Crystal; Symmetry; Functional; Lattice vibrational entropy at 50 K [J/(mol K)]; Lattice vibrational entropy at 100 K [J/(mol K)]; Lattice vibrational entropy at 200 K [J/(mol K)]; Lattice vibrational entropy at 298 K [J/(mol K)]; Lattice vibrational entropy at 600 K [J/(mol K)]; Lattice vibrational entropy at 1000 K [J/(mol K)]
Fe15Ir; Pm-3m, no. 221; r2SCAN meta-GGA; 19; 102; 288; 427; 691; 893
defect chalcopyrite ZnGa2Se4; -; r2SCAN meta-GGA; 31.5; 90.3; 184.8; 248.5; 366.8; 455.7
LaYV2O8; I-4m2, no. 119; r2SCAN meta-GGA; 16; 64; 163; 245; 421; 565
NiHfCl6; P-31c, no. 163; r2SCAN+U+rVV10; 34.4; 94.4; 196.8; 268.0; 401.6; 502.4